DFT results

PtAu3In2 (C2/m) | r²SCAN | unit-cell volume (Z = 4): 462.5 Å³
tetragonal Au2Sc (I4/mmm, no. 139) | MACE-MPA-0 (machine-learned potential) | unit-cell volume: 112.9 Å³ | number of formula units Z: 2
orthorhombic AgAuC4K2 (Pmmm, no. 47) | SevenNet-0 (machine-learned potential) | unit-cell volume: 209.0 Å³ | number of formula units Z: 1
tetragonal Ca2PuRu2 (I4/mmm, no. 139) | r²SCAN | unit-cell volume (10 atoms): 236.1 Å³
tetragonal BrClLi2 (P4/mmm, no. 123) | PET-OMat-S+D3(BJ) (machine-learned potential) | unit-cell volume: 70.92 Å³ | number of formula units Z: 1
spinel copper(II) gallate (Fd-3m, no. 227) | r²SCAN | unit-cell volume (56 atoms): 576.1 Å³
monoclinic silicon dioxide (C2/c, no. 15) | rigid-ion Morse (force field) (remark: doubtful: it relaxed to a cell whose proportions differ from the given one's by over 8%) | unit-cell volume: 318.5 Å³ | number of atoms in the cell: 24
TlCl (Pm-3m) | PW91 | unit-cell volume: 58.46 Å³ | number of formula units Z: 1
tetragonal LuOsSi3 (I4mm, no. 107) | r²SCAN | unit-cell volume (10 atoms): 167.7 Å³ | volume per atom: 16.77 Å³
orthorhombic Ni3PdSi2Ti2 (Pmm2, no. 25) | GGA-PBE | unit-cell volume (Z = 1): 103.1 Å³ | volume per atom: 12.89 Å³
tetragonal CNVZr (P4/nmm, no. 129) | GGA-PBEsol | unit-cell volume: 84.52 Å³ | number of atoms in the cell: 8 | volume per atom: 10.57 Å³
orthorhombic BeBrF (Ima2, no. 46) | PBE+D3(BJ) | unit-cell volume: 258.5 Å³ | number of formula units Z: 4 | volume per atom: 21.54 Å³
trigonal N2TaV (P-3m1, no. 164) | MACE-MPA-0 (machine-learned potential) | unit-cell volume: 39.83 Å³ | number of formula units Z: 1
rhombohedral HfMo2N4V (R3m, no. 160) | GGA-PBEsol | unit-cell volume (hexagonal axes, 24 atoms): 241.5 Å³ | volume per atom: 10.06 Å³
Sr2IrO4 (I4/mmm) | SevenNet-l3i5 (machine-learned potential) | unit-cell volume (14 atoms): 199.7 Å³ | volume per atom: 14.26 Å³
ilmenite-type ZnTiO3 (R-3) | PET-OMat-S (machine-learned potential) | unit-cell volume (hexagonal axes, 30 atoms): 321.1 Å³ | volume per atom: 10.70 Å³